Computed values

At the r2SCAN+rVV10, quasi-harmonic to first order, at constant pressure, with the electrons' part, if any level, AlInCu2Te4 [I-4] shows a Cp(300 K) from r2SCAN of 192.0 J/(mol K).
At the PBEsol+DMFT level, Mo2PrSi2C [P4/mmm] shows a Sommerfeld coefficient γ of 7.908 mJ/(mol K²).